Calculated properties

r²SCAN with HSE06 band edges gives a Bi self-interstitial in SrBi2O6 in P-31m, trigonal (chemical potential limit: equilibrium with host decomposition phases) (remark: further charges may be stable) a formation energy with Fermi level at valence band top (charge +3) of -3.63 eV, a formation energy with Fermi level at valence band top (charge +2) of -1.60 eV, a formation energy with Fermi level at valence band top (charge +1) of 0.52 eV and a formation energy with Fermi level at valence band top (charge 0) of 3.23 eV.
DFT (r2SCAN) predicts that Zr2PdPtGa2 in P-6m2 has a sizes of spin moments (with spin-orbit coupling, Zr) of 0.20 μB.